Sm2Te2S (space group Cmcm) was studied in r2SCAN+rVV10 (remark: 4f levels left out), where its formation energy relative to the convex hull equals 10 meV/atom, its theoretical density equals 6.58 g/cc and its heat of formation with spin-orbit effects included equals -1.933 eV per atom.
LaAgSnSe3 (space group P2_1/m) was studied in r2SCAN+rVV10, where its principal EFG component Vzz at the Sn site equals -8.16 ×10²¹ V/m² and its asymmetry parameter η of the Sn EFG tensor equals 0.05.
Within GGA-PBEsol, Ba2CoO3 (space group Immm) is found to have a DOS near EF (about ±0.4 eV) of 0.570 states/eV per atom, a spin polarisation near the Fermi level of -79.58 %, an ω_max(Γ) of the simulation cell of 468.0 cm-1 and a largest local spin magnetic moment μ_spin of 1.299 μB.
ScTlSe2 (space group P6_3/mmc) was studied in PET-OMAD-S (machine-learned potential), where its heat of formation equals -1.2 eV per atom.
Within r²SCAN, Sr2Pd6BAs (space group R-3m) is found to have an intraband plasma frequency of 2.92 eV, an rms band velocity at the Fermi level of 3.52 ×10⁵ m/s, a bulk resistivity × electron mean free path of 22.5 ×10⁻¹⁶ Ω m², a lowest plasma frequency ωp of 2.54 eV, a max. plasma freq. of 3.57 eV and a ρλ product along the best axis of 15.9 ×10⁻¹⁶ Ω m².
NaAg2TeCl8 (space group P2/m) was studied in HSE, where its calculated band-gap energy equals 0.1 eV.
The point defect V_O[0] in orthorhombic perovskite strontium stannate (space group Pnma) (4c site (0.49, 0.25, 0.57), under O-rich conditions) was studied in r²SCAN, where its unrelaxed formation energy E_f equals 4.88 eV and its change in total magnetization equals 0.0 μB.
Within HSE, RbK2BAs2 (space group C2/c) is found to have a calculated Eg (direct) of 2.52 eV and a calculated SOC-corrected band gap of 2.04 eV.
Pd6Co (space group C2/m) (on the lattice of Pd6Pt) was studied in PBEsol+DMFT, where its calculated band-gap energy equals 0.0 eV.
Within r2SCAN+rVV10, C16H12Br2N2 (space group Cc) is found to have a formation energy relative to the convex hull of 282 meV/atom, a crystal binding energy relative to isolated atoms of 5.11 eV per atom and a theoretical density of 1.88 g/cc.
Sc3Ga (space group Immm) was studied in r²SCAN, where its magnetization M equals 0.0 Bohr magnetons per atom.
Ca4AsNTe (space group Cmcm) was studied in r2SCAN and r2SCAN+rVV10, where its high-frequency dielectric constant equals 7.03, its ionic dielectric constant equals 16.8, its n equals 2.65, its birefringence Δn equals 0.093, its below-gap reflectance equals 0.205 and its electronic part of the polarisability (αel) equals 27.2 Å³ per formula unit.